Within r2SCAN+rVV10, NaYSe2 (space group R-3m, No. 166) is found to have a band gap pressure coefficient of -50.0 meV/GPa, a theoretical hydrostatic deformation potential of the gap (dE_g/dlnV) of 2.16 eV, a theoretical volume deformation potential of the minimum direct band gap of 1.15 eV and a hydrostatic bulk modulus of 43.1 GPa.

Li4Al3Ge3O12Br (space group P-43n, No. 218) was studied in DFT (r2SCAN), where its band gap pressure coefficient equals 85.0 meV/GPa, its theoretical hydrostatic deformation potential of the gap (dE_g/dlnV) equals -4.73 eV, its theoretical volume deformation potential of the minimum direct band gap equals -4.81 eV and its hydrostatic bulk modulus equals 55.7 GPa.

AgC4NH3I (space group P-1, No. 2) was studied in r2SCAN+rVV10, where its band gap pressure coefficient equals -85.8 meV/GPa, its theoretical hydrostatic deformation potential of the gap (dE_g/dlnV) equals 1.18 eV, its theoretical volume deformation potential of the minimum direct band gap equals -0.31 eV and its hydrostatic bulk modulus equals 13.8 GPa.

Within DFT (r2SCAN), KAg3Se2 (space group C2/m) is found to have a band gap pressure coefficient of -6.8 meV/GPa, a theoretical hydrostatic deformation potential of the gap (dE_g/dlnV) of 0.22 eV, a theoretical volume deformation potential of the minimum direct band gap of -0.63 eV and a hydrostatic bulk modulus of 32.1 GPa.

C5H12CuIN2S (space group P-1, No. 2) was studied in r2SCAN+rVV10, where its band gap pressure coefficient equals 138 meV/GPa, its theoretical hydrostatic deformation potential of the gap (dE_g/dlnV) equals -2.01 eV, its theoretical volume deformation potential of the minimum direct band gap equals -0.27 eV and its hydrostatic bulk modulus equals 14.5 GPa.

In2P2S6 (space group Pc) was studied in r2SCAN+rVV10, where its band gap pressure coefficient equals -234 meV/GPa, its theoretical hydrostatic deformation potential of the gap (dE_g/dlnV) equals 4.09 eV and its hydrostatic bulk modulus equals 17.5 GPa.

Within DFT (r2SCAN), sodium metatantalate (NaTaO3) (space group Cmcm, No. 63) is found to have a band gap pressure coefficient of 18.9 meV/GPa, a theoretical hydrostatic deformation potential of the gap (dE_g/dlnV) of -2.72 eV, a theoretical volume deformation potential of the minimum direct band gap of -2.77 eV and a hydrostatic bulk modulus of 144 GPa.

C3HClS3 (space group P21/c, No. 14) was studied in r2SCAN+rVV10, where its band gap pressure coefficient equals -53.4 meV/GPa, its theoretical hydrostatic deformation potential of the gap (dE_g/dlnV) equals 0.63 eV, its theoretical volume deformation potential of the minimum direct band gap equals 0.06 eV and its hydrostatic bulk modulus equals 11.8 GPa.

strontium orthogermanate (Sr2GeO4) (space group Ama2, No. 40) was studied in DFT (r2SCAN), where its band gap pressure coefficient equals 37.8 meV/GPa, its theoretical hydrostatic deformation potential of the gap (dE_g/dlnV) equals -2.84 eV, its theoretical volume deformation potential of the minimum direct band gap equals -2.84 eV and its hydrostatic bulk modulus equals 75.3 GPa.

Within DFT (r2SCAN), Sn6SiO8 (space group F-43m, No. 216) is found to have a band gap pressure coefficient of -120 meV/GPa, a theoretical hydrostatic deformation potential of the gap (dE_g/dlnV) of 5.11 eV, a theoretical volume deformation potential of the minimum direct band gap of 4.90 eV and a hydrostatic bulk modulus of 42.5 GPa.

C6H18O8P2Zn (space group C2/c, No. 15) was studied in r2SCAN+rVV10, where its band gap pressure coefficient equals 146 meV/GPa, its theoretical hydrostatic deformation potential of the gap (dE_g/dlnV) equals -1.67 eV, its theoretical volume deformation potential of the minimum direct band gap equals -1.50 eV and its hydrostatic bulk modulus equals 11.4 GPa.

thallium indium sulfide (TlInS2) (space group R-3m, No. 166) was studied in DFT (r2SCAN), where its band gap pressure coefficient equals -48.5 meV/GPa, its theoretical hydrostatic deformation potential of the gap (dE_g/dlnV) equals 2.62 eV, its theoretical volume deformation potential of the minimum direct band gap equals -2.08 eV and its hydrostatic bulk modulus equals 54.1 GPa.

ZnTi2(PO4)3 (space group R-3c) was studied in r2SCAN+U, where its band gap pressure coefficient equals 0.1 meV/GPa, its theoretical hydrostatic deformation potential of the gap (dE_g/dlnV) equals -0.01 eV, its theoretical volume deformation potential of the minimum direct band gap equals -0.01 eV, its volume scaling exponent of the magnetic moment equals 0.47 and its hydrostatic bulk modulus equals 143 GPa.

Ba5Al2As6 (space group Pbam) was studied in r2SCAN+rVV10, where its band gap pressure coefficient equals -3.1 meV/GPa, its theoretical hydrostatic deformation potential of the gap (dE_g/dlnV) equals 0.13 eV, its theoretical volume deformation potential of the minimum direct band gap equals 0.11 eV and its hydrostatic bulk modulus equals 41.8 GPa.

Within DFT (r2SCAN), Cs2CdCr4O14·2H2O (space group P-1) is found to have a band gap pressure coefficient of -32.5 meV/GPa, a theoretical hydrostatic deformation potential of the gap (dE_g/dlnV) of 0.72 eV, a theoretical volume deformation potential of the minimum direct band gap of 0.80 eV and a hydrostatic bulk modulus of 22.1 GPa.

Sr2Cu(PO4)2 (space group C2/m, No. 12) was studied in DFT (r2SCAN), where its band gap pressure coefficient equals 8.6 meV/GPa, its theoretical hydrostatic deformation potential of the gap (dE_g/dlnV) equals -0.62 eV, its theoretical volume deformation potential of the minimum direct band gap equals -0.76 eV, its volume scaling exponent of the magnetic moment equals 0.07 and its hydrostatic bulk modulus equals 71.6 GPa.

Within r2SCAN+rVV10, BaMnS2 (space group Cmcm, No. 63) is found to have a band gap pressure coefficient of -73.7 meV/GPa, a theoretical hydrostatic deformation potential of the gap (dE_g/dlnV) of 3.71 eV, a theoretical volume deformation potential of the minimum direct band gap of 3.71 eV, a volume scaling exponent of the magnetic moment of 0.22 and a hydrostatic bulk modulus of 50.4 GPa.

Within DFT (r2SCAN), KNaSi2O5 (space group P21/c) is found to have a band gap pressure coefficient of 96.9 meV/GPa, a theoretical hydrostatic deformation potential of the gap (dE_g/dlnV) of -4.26 eV, a theoretical volume deformation potential of the minimum direct band gap of -4.26 eV and a hydrostatic bulk modulus of 43.9 GPa.

Within DFT (r2SCAN), Ca2MgS3 (space group Immm) is found to have a band gap pressure coefficient of -35.0 meV/GPa, a theoretical hydrostatic deformation potential of the gap (dE_g/dlnV) of 2.30 eV, a theoretical volume deformation potential of the minimum direct band gap of 1.17 eV and a hydrostatic bulk modulus of 65.7 GPa.

Ca2BiScO6 (space group P21/c, No. 14) was studied in DFT (r2SCAN), where its band gap pressure coefficient equals 39.6 meV/GPa, its theoretical hydrostatic deformation potential of the gap (dE_g/dlnV) equals -5.76 eV, its theoretical volume deformation potential of the minimum direct band gap equals -5.74 eV and its hydrostatic bulk modulus equals 145 GPa.

NaICl4 (space group C2/c) was studied in r2SCAN+rVV10, where its band gap pressure coefficient equals -191 meV/GPa, its theoretical hydrostatic deformation potential of the gap (dE_g/dlnV) equals 1.91 eV, its theoretical volume deformation potential of the minimum direct band gap equals 1.55 eV and its hydrostatic bulk modulus equals 10.0 GPa.

Within r2SCAN+rVV10, TiSn2Se6 (space group C2/m, No. 12) is found to have a band gap pressure coefficient of -32.0 meV/GPa, a theoretical hydrostatic deformation potential of the gap (dE_g/dlnV) of 0.82 eV, a theoretical volume deformation potential of the minimum direct band gap of 3.29 eV and a hydrostatic bulk modulus of 25.6 GPa.

Within r2SCAN+rVV10, Bi3InTe6 (space group R3m) is found to have a band gap pressure coefficient of -153 meV/GPa, a theoretical hydrostatic deformation potential of the gap (dE_g/dlnV) of 4.21 eV, a theoretical volume deformation potential of the minimum direct band gap of 3.32 eV and a hydrostatic bulk modulus of 27.5 GPa.

AlSbO3 (space group R-3, No. 148) was studied in r2SCAN+rVV10, where its band gap pressure coefficient equals -139 meV/GPa, its theoretical hydrostatic deformation potential of the gap (dE_g/dlnV) equals 3.40 eV, its theoretical volume deformation potential of the minimum direct band gap equals 2.77 eV and its hydrostatic bulk modulus equals 24.4 GPa.